{"formula": "SnZnSeTe", "sg": "Pm", "xc": "PET-OMat-S (machine-learned potential)", "cell volume [Å³]": 124.4, "number of formula units Z": 1, "volume per atom [Å³]": 31.10}
{"formula": "Ba₃Ag₈", "sg": "Immm", "xc": "DFT (r2SCAN)", "cell volume V [Å³]": 610.3, "number of atoms in the cell": 22, "volume per atom [Å³]": 27.74}
{"formula": "MgIn₃", "sg": "Cmce", "xc": "DFT (r2SCAN)", "conventional cell volume (Z = 8) [Å³]": 802.6}
{"formula": "Y₄CGe₂", "sg": "I4/mmm", "xc": "DFT (r2SCAN)", "cell volume V [Å³]": 333.3, "number of formula units Z": 2}
{"formula": "Ti₂Pt₃S₅Se₅", "sg": "P3m1", "xc": "rev-vdW-DF2", "volume of the conventional unit cell [Å³]": 301.4, "number of formula units Z": 1}
{"formula": "Cr₄SiSe₈", "sg": "F4̄3m", "xc": "DFT (r2SCAN)", "unit cell volume (52 atoms) [Å³]": 1129}
{"formula": "Zr₂TiMoN₄", "sg": "I4̄m2", "xc": "DFT-PBEsol", "unit cell volume [Å³]": 171.4, "number of formula units Z": 2}
{"formula": "LaFCl₂", "sg": "R3m", "xc": "HSE06+D3", "unit-cell volume (hexagonal axes) [Å³]": 293.9, "number of atoms in the cell": 12}
{"formula": "Co₂Sc₃F₁₅", "sg": "Pm", "xc": "r2SCAN+U", "unit cell volume [Å³]": 318.2, "number of formula units Z": 1}
{"formula": "Cs₂AsP₂", "sg": "C2/m", "xc": "PBEsol+D3(BJ)", "unit cell volume [Å³]": 671.1, "number of formula units Z": 4, "volume per atom [Å³]": 33.56}
{"formula": "Ta2VCN2", "sg": "Amm2", "xc": "AM05", "unit-cell volume (Z = 2) [Å³]": 130.6}
{"formula": "InAlAs2", "sg": "P3m1", "xc": "GFN1-xTB (tight binding)", "cell volume V [Å³]": 193.8, "number of formula units Z": 2}
{"formula": "WHfCN", "sg": "P4/mmm", "xc": "SevenNet-l3i5 (machine-learned potential)", "unit cell volume (Z = 1) [Å³]": 45.63, "volume per atom [Å³]": 11.41}
{"formula": "Al₂CTe", "sg": "I4̄2d", "xc": "PET-OMat-S (machine-learned potential)", "conventional cell volume [Å³]": 302.8, "number of atoms in the cell": 16}
{"formula": "Rb₂BeSiSe₄", "sg": "Fddd", "xc": "r2SCAN+rVV10", "unit cell volume [Å³]": 1847, "number of atoms in the cell": 64}
{"formula": "tetragonal dialuminum trisulfide", "xc": "DFT (r2SCAN)", "volume of the unit cell [Å³]": 1489, "number of formula units Z": 16, "volume per atom [Å³]": 18.61}
{"formula": "PdAuIn₂", "sg": "P3̄m1", "xc": "TM", "unit cell volume (4 atoms) [Å³]": 83.36}
{"formula": "Ag₂HgGeSe₂S₂", "sg": "C2", "xc": "DFT (r2SCAN)", "unit cell volume [Å³]": 397.1, "number of formula units Z": 2}
{"formula": "platinum manganese (MnPt)", "sg": "Pmma", "xc": "DFT-PBEsol", "cell volume [Å³]": 57.10, "number of formula units Z": 2}
{"formula": "Cs4RhO4", "sg": "C2/m", "xc": "DFT (r2SCAN)", "unit-cell volume (18 atoms) [Å³]": 442.3}
{"formula": "magnesium iodate (Mg(IO₃)₂)", "sg": "P2₁", "xc": "DFT (r2SCAN)", "unit-cell volume (Z = 2) [Å³]": 268.7}
{"formula": "LaCu3O6", "sg": "C2/c", "xc": "DFT (r2SCAN)", "volume of the unit cell (80 atoms) [Å³]": 987.2}
{"formula": "Sn₂ZnO₃", "sg": "C2/m", "xc": "DFT (r2SCAN)", "cell volume V (24 atoms) [Å³]": 389.4}
{"formula": "CaIrGaAl", "sg": "R3m", "xc": "MACE-MPA-0 (machine-learned potential)", "unit cell volume (hexagonal axes, Z = 3) [Å³]": 252.1, "volume per atom [Å³]": 21.01}
{"formula": "Cs₄H₂S", "sg": "I4̄2d", "xc": "r2SCAN+rVV10", "unit cell volume (28 atoms) [Å³]": 972.2}
{"formula": "Be3N2", "sg": "P63/mmc", "xc": "hybrid DFT (HSE06)", "unit cell volume [Å³]": 67.20, "number of atoms in the cell": 10}
{"formula": "dirhodium trioxide (Rh₂O₃)", "sg": "Pbcn", "xc": "DFT (r2SCAN)", "unit-cell volume [Å³]": 203.0, "number of formula units Z": 4}
{"formula": "cadmium monosulfide (CdS)", "sg": "P6₃mc", "xc": "PW91", "unit cell volume (Z = 4) [Å³]": 210.5}
{"formula": "TlFeCO4", "sg": "P4/nmm", "xc": "r2SCAN+U", "conventional cell volume (Z = 2) [Å³]": 217.7, "volume per atom [Å³]": 15.55}
{"formula": "LiTlO₂", "sg": "I4₁/amd", "xc": "PET-OMat-S (machine-learned potential)", "unit cell volume (16 atoms) [Å³]": 200.4}
{"formula": "YPd₅Hg₄", "sg": "Cmmm", "xc": "DFT (r2SCAN)", "cell volume V [Å³]": 373.0, "number of formula units Z": 2, "volume per atom [Å³]": 18.65}
{"formula": "SnCdSSe", "sg": "R3m", "xc": "DFT (r2SCAN)", "unit cell volume (hexagonal axes, Z = 3) [Å³]": 286.6}